Computed values

Formula; Symmetry; Case; Theory; Remark; Result
CuCrO2; #12; -; r2SCAN+U; -; net spin moment 0.00 μB per atom
Hg2GeO4; #70; -; r2SCAN; -; "minimum germanium–oxygen bond distance d_min 1.76 angstrom; minimum mercury–oxygen bond distance d_min 2.06 angstrom"
MgSiF6; R-3; -; HSE06; -; calculated Eg^dir 10.45 eV
Li3Lu(BO3)2; #14; -; r2SCAN; -; average electron effective mass 0.62 m0
AgNi(CO3)2; #15; -; r2SCAN+U; -; K0 107 GPa
LuSb15Br48; #8; (001) surface; r2SCAN+rVV10; -; specific surface energy 0.14 J/m2
Th6Si2PTe3; #12; -; r2SCAN+rVV10; -; "Re(ε) at 633 nm 3.3; imaginary permittivity ε″ at 633 nm 6.0"
V2Te3; #12; -; r2SCAN+rVV10; -; "C11 103 GPa; C12 35.1 GPa; C13 22.7 GPa; C22 109 GPa; C23 25.2 GPa; C33 122 GPa"
γ-MgAgSb; -; -; r2SCAN; -; "Bader volume averaged over Mg sites 7.4 Å^3; Bader volume averaged over Ag sites 25.3 Å^3; Bader volume averaged over Sb sites 41.0 Å^3"
Hf3FeCo2Pt6; C2/m; -; optB88-vdW; -; net spin moment 0.30 μB per atom
wurtzite ZnS; #186; +2.25% shear strain between [1-100] and [0001]; LDA; -; lowest ω_opt(Γ) (< 0 if imaginary) 68.05 cm⁻¹
Bi2TiO5; C2/c; -; r2SCAN; -; calculated energy gap 3.37 eV
C2/m As2Te3(001) on R-3c LaAlO3(01-12); -; -; r2SCAN+rVV10; -; shortest interatomic distance across the interface 1.77 angstrom
Ag3Br2Cl3; #8; -; r2SCAN+rVV10; -; "electron mass parallel to the c-axis 0.45 m0; me*[100] 1.1 m0; effective electron mass in the b direction 14 m0"
Fr2VCl6; I4/mmm; at 300 K; r2SCAN+U+rVV10; -; "lattice thermal conductivity (κl) along [100] 0.99 W/(m K); lattice thermal conductivity along the b axis 0.99 W/(m K); c-axis lattice thermal conductivity 0.89 W/(m K)"
Ca4PdAu; #123; -; r2SCAN; -; "principal EFG component Vzz at the Ca site -0.16 ×10²¹ V/m²; quadrupole asymmetry parameter for calcium 0.99; magnitude of the Ca quadrupole coupling constant 0.159 MHz; highest ν_NQR(Ca) 0.031 MHz; principal EFG component Vzz at the Pd site 0.36 ×10²¹ V/m²; quadrupole asymmetry parameter for palladium 0.00"
Mg3Zr; #221; -; r2SCAN; -; net spin moment 0.00 μB per atom
ZrTiSi; I4/mmm; -; optB88-vdW; -; electronic DOS in a window of about ±0.2 eV centered on the Fermi energy 0.957 states/eV per atom
Sc3LiAl2; #123; -; SevenNet-l3i5 (machine-learned potential); -; formation energy from the elements -0.27 eV/atom
Ba2PtIn7; #115; -; r2SCAN; -; "interband ε2 at 3 eV 10; interband ε2 at 5 eV 5.1"
hexagonal CdSe; -; As_Se defect; r2SCAN+rVV10 with HSE06 band edges; -; emission FWHM at 300 K for electron capture in charge state 0 0.23 eV
Rb3Tm3NpS8; #166; -; r2SCAN+rVV10; -; V/N 27.9 Å³/atom
Heusler Co2MnSi; #225; isolated Ca solute atom; r2SCAN; "it replaces Mn; with a chemical potential of -1.0 eV for the replaced atom"; ΔH_sol (elemental solute reference) 2.10 eV
TaPd3Au2; #65; -; r2SCAN; -; density of states at the Fermi energy including spin-orbit interaction 0.34 per eV per atom